Task: estimate the r²SCAN result for Pt2Cu5Ge (space group Pbam, orthorhombic).
Answer: real part of the dielectric constant at a wavelength of 633 nm -9.1 and imaginary part of the dielectric function at 633 nm 16